Q: What does rSCAN give for L10 CoPt in P4/mmm?
A: The magnetic moment is 2.52 μB/formula unit.

Q: What does r²SCAN+rVV10 give for rhombohedral K2NaBP2 in R-3m?
A: The total spin moment is 0.00 μB/formula unit.